At the DFT (r2SCAN) level, V4AlSn (Cmmm) shows a unit-cell volume of 183.7 Å³ and a number of formula units Z of 2.

According to DFT (r2SCAN), Gd4V3O4Se5 (No. 166) has a unit-cell volume (hexagonal axes, 48 atoms) of 883.2 Å³ and a volume per atom of 18.40 Å³.

At the PET-OMat-S (machine-learned potential) level, In3AlO6 (R3) shows a cell volume (hexagonal axes) of 359.0 Å³ and a number of formula units Z of 3.

At the DFT (r2SCAN) level, K2HfO3 (No. 193) shows a cell volume of 361.4 Å³ and a number of formula units Z of 4.